Simulation summary

With LDA+U, we obtain for V4Ni5ZnO16 (C2/m, no. 12) (remark: another spin order may be lower) a net moment of 10.00 μB/formula unit. With r²SCAN, we obtain for CdAg (Pm-3m, no. 221) a net moment of 0.00 μB/formula unit. With r²SCAN+U+rVV10, we obtain for Fe2HgO4 (Fd-3m, no. 227) a net moment of 0.00 μB/formula unit. With HSEsol, we obtain for LiAcSiS4 (Ama2) a net moment of 0.00 μB/formula unit. Calculations on Co3PdPt2 (P3m1, no. 156) with r²SCAN+rVV10 (remark: another spin order may be lower) yield a net moment of 6.86 μB/formula unit. Calculations on AuCaSi (P63/mmc, no. 194) with r²SCAN yield a net moment of 0.30 μB/formula unit. Calculations on Ba4LaRu3O12 (Cm) with r²SCAN yield a net moment of 0.00 μB/formula unit. Calculations on ZnFe7 (Im-3m, no. 229) with r²SCAN yield a net moment of 17.90 μB/formula unit.